Al4 Ru1 Y1 (Pmma, orthorhombic) was studied in DFT (r2SCAN), where its L* value equals 78, its redness (a*) equals 1, its b* equals 7 and its chroma (C*$_{ab}$) equals 7.

Within r2SCAN+rVV10, trigonal SnS$_2$(0001) with a tetragonal Ta$_3$B$_2$(110) overlayer is found to have a shortest film–substrate distance of 2.42 Å and an interface dipole potential of -0.90 eV.

Pt(NH$_3$)$_2$Cl$_2$ (diamminedichloroplatinum) (P$\bar{1}$, triclinic) was studied in r2SCAN+SOC, where its band gap E$_g$ including spin-orbit coupling (r2SCAN) equals 1.90 eV.

Al1 Cu5 (P$\bar{6}$2m, hexagonal) was studied in DFT (r2SCAN), where its net magnetic moment μ equals 0.00 μB per atom.